Ta$_3$Fe$_7$NiPt (No. 156)
functional: DFT (r2SCAN)
magnetic moment: 0.00 μB per atom

monoclinic HfO2 (P21/c), Si on Hf's site next to interstitial H
functional: hybrid DFT (HSE06)
binding energy (positive if they attract) (Si_Hf(0) + H_i(+1) → Si_Hf–H_i(+1)): 0.70 eV
binding energy (positive if they attract) (Si_Hf(0) + H_i(-1) → Si_Hf–H_i(-1)): 1.87 eV